| Crystal | Symmetry | System | Theory | Result |
|---|---|---|---|---|
| PdPb3Bi2 | P4/nmm | - | PBEsol with the coupling to phonons | Sommerfeld coefficient γ 13.28 mJ/(mol K²) |
| HgCd₃Se₄ | P-43m | Se vacancy | DD-RSH-CAM | transition level above valence band (+2/0) 1.22 eV; transition level below conduction band (+2/0) 0.22 eV |
| AgCuAl₂Te₄ | I-42m | negative charge carriers (e⁻) | HSE06 + SOC | Seebeck coefficient at 300 K (doping 1e+18 per cm³) -290 μV/K; Seebeck coefficient at 300 K (doping 1e+19 per cm³) -151 μV/K; Seebeck coefficient at 300 K (doping 1e+20 per cm³) -67 μV/K |
| RhAl4Ge | I41/amd | - | DFT-r2SCAN | states at the Fermi level per eV per atom of its element (Rh 4d) 0.14; states at the Fermi level per eV per atom of its element (Al 3p) 0.23; states at the Fermi level per eV per atom of its element (Ge 4s) 0.029; states at the Fermi level per eV per atom of its element (Ge 4p) 0.25 |